Computed values

Q: What does PBEsol give for SiC: 4H-SiC with 1 Al and 3 C added, and 3 Si removed, structure ab6eff?
A: The energy from the start is -1.35 eV.

Task: estimate the r²SCAN result for Si with 3 added C and 2 added N (configuration 622329).
Answer: energy from the start -2.01 eV